First-principles data

We ran r²SCAN+rVV10 shifted to the HSE06 gap on TlGa<sub>2</sub>PaCl<sub>8</sub> (space group P2/m, No. 10) and found that its computed onset–gap separation (E<sub>onset</sub> − E<sub>gap</sub>) is 0.31 eV, its optical absorption edge at 10 μm⁻¹ (direct transitions only) is 2.60 eV, its absorption coefficient at 589 nm from direct transitions is 0.00 per μm and its limiting efficiency of a 0.5-micrometre-thick solar cell based on the direct absorption spectrum is 10.7 %.